Simulation summary

ThZr2F12 [C2/m, #12] was studied in r2SCAN, where its ⟨q_Bader⟩(Th) equals 3.12 e, its ⟨q_Bader⟩(Zr) equals 2.93 e and its ⟨q_Bader⟩(F) equals -0.75 e.

Within r2SCAN+rVV10, AlSeCl [C2/m, #12] is found to have a me* along b of 0.16 mₑ, an electron effective mass at 4° from the c axis of 1.6 mₑ and an effective mass of conduction electrons along a direction inclined 4° to the reciprocal lattice vector a* of 24 mₑ.

Within r2SCAN, the (010) surface plane of Ba2GeBi2 [C2/m, #12] (film thickness 6.9 Å) is found to have a conduction band minimum below the vacuum level of 2.82 eV.

Within r2SCAN+rVV10, Cd2MnSe3 [Cc, #9] is found to have an electron density-of-states effective mass of 0.18 mₑ, an effective DOS Nc (T = 300 K) of 1.9e+18 cm⁻³, an energy separation to the next conduction band of the same spin of 1.24 eV, a hole mass of 1.5 mₑ, a valence-band density-of-states effective mass of 2.9 mₑ and a 300 K effective density of valence-band states NV of 1.3e+20 cm⁻³.

Within revPBE, Cr2AlC MAX phase [P63/mmc] is found to have a Cr spin moment of 0.70 μB and a C spin moment of 0.03 μB.

Within PBEsol, silicon carbide (SiC) [Imm2, #44] (biaxially strained by +1.6% in the (100) plane) is found to have a lowest zone-centre optic mode frequency (negative when imaginary) of 251.9 cm⁻¹, a direction-averaged lattice contribution to the thermal conductivity at 300 K of 175.6 W/(m K) and a κl,avg (300 K, no isotope scattering) of 189.9 W/(m K). In experiments on unstrained SiC (6H, P63mc), the thermal conductivity is 4.9 W/(cm K) (300 K).

ScCo3Si2 [P6/mmm] was studied in r2SCAN, where its EFG tensor eigenvalue Vzz for Sc equals 1.02 ×10²¹ V/m², its asymmetry parameter η of the Sc EFG tensor equals 0.00, its Sc quadrupolar coupling magnitude equals 5.43 MHz, its position of the highest-frequency peak in the scandium NQR spectrum equals 1.16 MHz, its EFG tensor eigenvalue Vzz for Co equals -2.06 ×10²¹ V/m² and its asymmetry parameter η of the Co EFG tensor equals 0.55.

Within r2SCAN+rVV10, C22H22I8N4S4 [P-1, #2] is found to have a formation enthalpy of -0.02 eV per atom.

A Dy-on-Sn substitution in Sn3TiO8 [Immm, no. 71] (site 2b, x/a = 0, y/b = 0.5, z/c = 0.5) was studied in r2SCAN with HSE06 band edges (remark: further charges may be stable; 4f levels left out), where its (0/1-) charge transition level above the VBM equals 0.54 eV and its (0/1-) charge transition level below the CBM equals 3.22 eV.

Within r2SCAN+rVV10, SrZr4Se8 [R-3m] is found to have a Sr-4d N(EF) per eV per Sr atom of 0.14, a Zr-4d N(EF) per eV per Zr atom of 0.88 and a Se-4p N(EF) per eV per Se atom of 0.098.

amorphous Sn55Zn45 oxide was studied in r2SCAN+rVV10 (remark: a learned potential made the glass), where its harmonic vibrational heat capacity per unit mass at 500 K equals 0.480 J g⁻¹ K⁻¹ and its harmonic vibrational heat capacity per unit mass at 600 K equals 0.494 J g⁻¹ K⁻¹.

Within HSE06, Mg replacing Y (MgY) in YAl3N4 [Cm, #8] is found to have a (1+/0) charge transition level above the VBM of 0.72 eV, a (1+/0) charge transition level below the CBM of 3.02 eV, a (0/1-) charge transition level above the VBM of 0.98 eV and a (0/1-) charge transition level below the CBM of 2.76 eV.